Calculations on C12H12CdN10O2 (P2_1/c) with r2SCAN+rVV10 yield a single-crystal elastic constant C44 of 9.2 GPa, a single-crystal elastic constant C55 of 17.4 GPa, a single-crystal elastic constant C66 of 15.6 GPa, a single-crystal elastic constant C15 of -3.3 GPa, a single-crystal elastic constant C25 of 3.2 GPa and a single-crystal elastic constant C35 of -5.7 GPa.
With r2SCAN, we obtain for the yttrium nickel iridium phosphide Y2NiIr3P4 (P-4m2) a single-crystal elastic constant C11 of 241 GPa, a single-crystal elastic constant C12 of 150 GPa, a single-crystal elastic constant C13 of 149 GPa, a single-crystal elastic constant C33 of 292 GPa, a single-crystal elastic constant C44 of 69.1 GPa and a single-crystal elastic constant C66 of 30.6 GPa.
With r2SCAN+rVV10, we obtain for the barium strontium magnesium sulfide BaSrMgS3 (Pnma) a single-crystal elastic constant C44 of 25.6 GPa, a single-crystal elastic constant C55 of 30.9 GPa and a single-crystal elastic constant C66 of 28.4 GPa.
With r2SCAN+rVV10, we obtain for C14H18N2O (P-1) a single-crystal elastic constant C45 of -0.8 GPa, a single-crystal elastic constant C46 of -0.3 GPa and a single-crystal elastic constant C56 of -3.0 GPa.
Calculations on the barium bismuth sulfide Ba4Bi2S (I4/mmm) with r2SCAN+rVV10 yield a single-crystal elastic constant C11 of 73.1 GPa, a single-crystal elastic constant C12 of 3.9 GPa, a single-crystal elastic constant C13 of 12.6 GPa, a single-crystal elastic constant C33 of 65.9 GPa, a single-crystal elastic constant C44 of 8.4 GPa and a single-crystal elastic constant C66 of 9.1 GPa.
Calculations on Ba2CuSi2O7 (P-421m) with r2SCAN yield a single-crystal elastic constant C11 of 166 GPa, a single-crystal elastic constant C12 of 77.3 GPa, a single-crystal elastic constant C13 of 62.5 GPa, a single-crystal elastic constant C33 of 120 GPa, a single-crystal elastic constant C44 of 39.3 GPa and a single-crystal elastic constant C66 of 56.1 GPa.
With r2SCAN, we obtain for ScAu4ZnAl2 (R-3m) a single-crystal elastic constant C11 of 201 GPa, a single-crystal elastic constant C12 of 110 GPa, a single-crystal elastic constant C13 of 99.0 GPa, a single-crystal elastic constant C33 of 108 GPa, a single-crystal elastic constant C44 of 27.6 GPa and a single-crystal elastic constant C14 of -16.7 GPa.
Calculations on C12H34Gd2N2O26P4 (P-1) with r2SCAN+rVV10 yield a single-crystal elastic constant C45 of -1.9 GPa, a single-crystal elastic constant C46 of -0.5 GPa and a single-crystal elastic constant C56 of 3.9 GPa.